* Zr3Si5 on Si, Sc first, 1/3 Al in plane 1, doped to 3 × 10²⁰ cm⁻³: r2SCAN n-type SBH 0.332 eV, penetration of EF into the bands of the slab 0.00 eV, base-10 logarithm of the contact resistivity to p-type material -8.64 Ω cm²